r2SCAN+rVV10 gives melt-quenched amorphous 27.7Al₂O₃-18.2K₂O-30.7CaO-23.4SiO₂ (mol%) (remark: a learned potential made the glass) a Cahill–Pohl κ_min at 300 K of 0.94 W m⁻¹ K⁻¹, a glass-limit thermal conductivity from Cahill's formula for T ≫ Θ_D of 1.1 W m⁻¹ K⁻¹, a longitudinal wave velocity of 5.49 km s⁻¹ and a transverse sound velocity of 3.06 km s⁻¹.
r2SCAN+rVV10 predicts that melt-quenched amorphous Ge₂₇Si₂₀Te₅₃ (remark: a learned potential made the glass; its conductivities tend to be high) has a Cahill–Pohl κ_min at 300 K of 0.30 W m⁻¹ K⁻¹, a glass-limit thermal conductivity from Cahill's formula for T ≫ Θ_D of 0.31 W m⁻¹ K⁻¹, a longitudinal wave velocity of 2.62 km s⁻¹ and a transverse sound velocity of 1.48 km s⁻¹.